Computed values

| crystal | space group | theory | remark | result |
|---|---|---|---|---|
| chromium monotelluride (CrTe) | I4̄m2, no. 119 | r²SCAN | not the ground state | cell volume 109.4 Å³; number of atoms in the cell 4; volume per atom 27.35 Å³ |
| Ni2Zn3 | P4/mmm | r²SCAN | - | cell volume (10 atoms) 120.4 Å³ |
| CrPt₃Ge | P4/nmm, no. 129 | PBE | - | cell volume 160.7 Å³; number of formula units Z 2; volume per atom 16.07 Å³ |
| BiNb2Se4 | R-3m | r²SCAN | - | cell volume (hexagonal axes) 496.0 Å³; number of atoms in the cell 21 |
| Y2SiP | Cmcm | r2SCAN+rVV10 | - | cell volume (16 atoms) 357.4 Å³ |
| NbMn₈Co₃ | P3m1, no. 156 | r²SCAN | doubtful | cell volume 159.6 Å³; number of formula units Z 1 |
| rock salt indium nitride | Fm3̄m, no. 225 | r²SCAN | - | cell volume (Z = 4) 101.4 Å³ |
| silicon diselenide (SiSe₂) | P3₁21, no. 152 | PBEsol | - | cell volume (Z = 3) 223.0 Å³ |
| Au₂Mg₃ | R3̄m, no. 166 | PBEsol | - | cell volume (hexagonal axes, 15 atoms) 290.3 Å³ |
| Rb₄Y₃BiO₈ | P6₃/mmc, no. 194 | r2SCAN+rVV10 | - | cell volume 549.1 Å³; number of formula units Z 2 |
| AgBi₂F₈ | C2/m, no. 12 | SevenNet-l3i5 (machine-learned potential) | - | cell volume (Z = 2) 309.8 Å³; volume per atom 14.08 Å³ |
| PbNi₂F₆ | R32, no. 155 | r²SCAN | - | cell volume (hexagonal axes) 364.8 Å³; number of atoms in the cell 27 |
| gold(I) bromide (AuBr) | I4₁/amd, no. 141 | PBE | - | cell volume (16 atoms) 522.0 Å³ |
| SrLa₄Pt₄ | Pnma, no. 62 | r²SCAN | - | cell volume 955.4 Å³; number of formula units Z 4 |
| NbRhBi | F-43m | AM05 | doubtful | cell volume 245.1 Å³; number of atoms in the cell 12; volume per atom 20.43 Å³ |
| InCrFCl₂ | P4/mmm, no. 123 | PBEsol | - | cell volume (Z = 1) 99.69 Å³ |